Crystal	Space group	Functional	Result
Fr5Co2O7	#7	r²SCAN+U	unit-cell volume (28 atoms) 713.2 Å³
LaOI	#129	vdW-DF-cx	unit cell volume 153.4 Å³; number of atoms in the cell 6
NbNiNO	#129	hybrid DFT (HSE06)	unit cell volume 73.30 Å³; number of formula units Z 2
PN2F5	#1	HSE06+D3(BJ)	volume of the unit cell 137.8 Å³; number of formula units Z 1
Ba2NF	#166	SevenNet-l3i5 (machine-learned potential)	unit cell volume (hexagonal axes) 287.4 Å³; number of atoms in the cell 12; volume per atom 23.95 Å³
Al4NP2As	#25	r²SCAN0	unit cell volume (8 atoms) 141.5 Å³; volume per atom 17.68 Å³
CdPTe3	#12	PET-OMAD-S+D3(BJ) (machine-learned potential)	volume of the conventional unit cell (Z = 4) 548.8 Å³; volume per atom 27.44 Å³
Ti3Fe4Ge2Si2	#71	DFT (r2SCAN)	unit cell volume (Z = 2) 302.7 Å³; volume per atom 13.76 Å³
Mg2Al3InSe8	#166	DFT (PBEsol)	unit cell volume (hexagonal axes) 963.2 Å³; number of formula units Z 3
LiCuS	#111	DFT (r2SCAN)	unit cell volume 201.5 Å³; number of formula units Z 4; volume per atom 16.79 Å³
ZrS2	#166	rev-vdW-DF2	unit cell volume (hexagonal axes, Z = 3) 207.3 Å³
Rh2PdPtO4	#10	MACE-MPA-0 (machine-learned potential)	volume of the unit cell (Z = 1) 100.0 Å³
KRb3Ni2O4	#38	SevenNet-0+D3(BJ) (machine-learned potential)	unit cell volume (20 atoms) 435.9 Å³
Hg2ZnSeTe2	#119	DFT (PBE)	unit-cell volume (12 atoms) 387.8 Å³
AuPd2In	#139	AM05	cell volume V 129.9 Å³; number of formula units Z 2
AgCuSF6	#1	r²SCAN+rVV10	conventional cell volume 248.6 Å³; number of atoms in the cell 18
rock-salt MgSe	-	DFT (PBE)	unit cell volume (Z = 4) 166.8 Å³
GdRh4Cd	#216	DFT (r2SCAN)	volume of the conventional unit cell 408.7 Å³; number of atoms in the cell 24
ordered Sr4Sb0.5As2.5	#82	r²SCAN+rVV10	cell volume (28 atoms) 858.5 Å³
Lu2PtTe2	#166	r²SCAN+rVV10	unit cell volume (hexagonal axes) 437.7 Å³; number of atoms in the cell 15
Zn3S2Se	#156	DFT-LDA	unit cell volume 116.7 Å³; number of formula units Z 1; volume per atom 19.46 Å³
Ti5NbN6	P-3m1	DFT (PBE)	unit cell volume (Z = 1) 117.5 Å³
Rb2CeNi3S6	Fmmm	DFT (r2SCAN)	volume of the unit cell 2288 Å³; number of formula units Z 8
Ni9ZnAs2	#123	hybrid DFT (HSE06)	conventional cell volume 132.7 Å³; number of formula units Z 1